DFT results

crystal & space group & system & method & remark & result \\
\hline
monoclinic SrRh2Se4O12 & P2/m & - & r2SCAN + spin-orbit coupling & - & intrinsic thermopower at 900 K -285 uV/K \\
orthorhombic Ir5LaP2 & Immm & - & r²SCAN & - & absorption cross section per particle volume (C_abs/V) for a small sphere immersed in water, 400 to 700 nm 11 μm²/μm³; absorption cross section per particle volume (C_abs/V) for a small sphere immersed in water, 700 to 1350 nm 4.3 μm²/μm³ \\
rhombohedral MgBi2Se4 & R-3m & - & HSE06 + spin-orbit coupling & - & intrinsic thermopower at 300 K -340 uV/K; intrinsic thermopower at 600 K -194 uV/K; intrinsic thermopower at 900 K -136 uV/K \\
NaGaTe2 & I4/mcm & - & r²SCAN & - & lowest E_f (antisite pair) 2.20 eV \\
rhombohedral zinc selenide (ZnSe) & R3m & holes & r2SCAN + spin-orbit coupling & - & 300 K Seebeck coefficient when doped to 1e+18 carriers per cubic centimeter 483 uV/K; 300 K Seebeck coefficient when doped to 1e+19 carriers per cubic centimeter 293 uV/K; 300 K Seebeck coefficient when doped to 1e+20 carriers per cubic centimeter 132 uV/K; 300 K Seebeck coefficient when doped to 1e+21 carriers per cubic centimeter 36 uV/K \\
hexagonal Co2Pr2I & P6_3/mmc & (10-11)-oriented surface, terminated by Pr over Co, Co, Pr and I & r2SCAN+rVV10 & - & WF 3.03 eV \\
cubic magnesium oxide (MgO) & Fm-3m & O vacancy & r2SCAN with HSE06 band edges & further charges may be stable & number of unpaired electrons in the +2 charge state 0.00; number of unpaired electrons in the +1 charge state 1; number of unpaired electrons in the 0 charge state 0.00 \\
low-temperature rhombohedral Mo4GaS8 & - & - & r²SCAN & - & fully spin-polarised energy range at the top of the valence band 0.09 eV; CBM offset between the two spin channels 1.03 eV \\